First-principles data

Calculations on Al2Se3 (Cc) (evaluated at temperature T = 300 K) with r2SCAN meta-GGA yield a phonon frequency at which cumulative κ_lat reaches 50% of the total of 37 cm^-1 and a phonon frequency at which cumulative κ_lat reaches 90% of the total of 105 cm^-1. Calculations on BiAsSe (Pnma) (evaluated at temperature T = 600 K) with r2SCAN+rVV10 yield a phonon frequency at which cumulative κ_lat reaches 50% of the total of 40 cm^-1 and a phonon frequency at which cumulative κ_lat reaches 90% of the total of 165 cm^-1.